DFT results

Formula; Symmetry; Theory; Result
YRuIr; Imma, orthorhombic; r²SCAN; "E above hull 4 meV per atom; energy of cohesion 6.45 eV atom⁻¹; N(EF) 0.81 per eV per atom; bare Sommerfeld coefficient 5.76 mJ/(mol K²); mass density 11.92 g/cm^3; DFT+SOC formation energy -0.609 eV atom⁻¹"
Pd8CuGa2; Immm, orthorhombic; r²SCAN; "E above hull 43 meV per atom; energy of cohesion 4.21 eV atom⁻¹; N(EF) 0.54 per eV per atom; bare Sommerfeld coefficient 14.0 mJ/(mol K²); mass density 10.77 g/cm^3"
YMn2P2; I4/mmm, tetragonal; r²SCAN; "E above hull 152 meV per atom; energy of cohesion 4.40 eV atom⁻¹; N(EF) 0.54 per eV per atom; bare Sommerfeld coefficient 6.35 mJ/(mol K²); mass density 5.38 g/cm^3"
La2MgPd3Ga4; P-4m2, tetragonal; r²SCAN; "E above hull 61 meV per atom; energy of cohesion 4.09 eV atom⁻¹; N(EF) 0.61 per eV per atom; bare Sommerfeld coefficient 14.5 mJ/(mol K²); mass density 7.37 g/cm^3"